First-principles data

Compound & Symmetry & Case & Theory & Remark & Result \\
\hline
Ca2 Ge1 N4 Si1 & I-4, #82 & - & r2SCAN & without LO-TO splitting & maximum zone-center phonon frequency (no LO-TO splitting) 855 1/cm \\
IrAu3Zn4 intermetallic & P4/mmm, #123 & - & r2SCAN & - & modulus of rigidity (G) 36.9 GPa; Young's modulus (Y) 102 GPa; ν 0.39; crystallographic density D_x 14.4 g/cm^3; bulk modulus B 153 GPa; universal anisotropy 2.9 \\
tungsten vanadium oxide WV3O8 & P2/m, #10 & - & PBEsol & - & lattice parameter along the a axis 4.632 Å; cell parameter along the b axis 2.830 Å; length of lattice vector c 9.241 Å; crystallographic density D_x 6.371 g/cm^3; avg. NN distance r_NN 1.908 Å; β angle of the conventional unit cell 90.73 degrees \\
BiGaAl2S6 & C2/c & at 300 K & r²SCAN+rVV10 & - & phonon thermal conductivity along the a axis 0.74 W m-1 K-1; κ_L along b 1.2 W m-1 K-1; lattice thermal conductivity along the c axis 2.0 W m-1 K-1 \\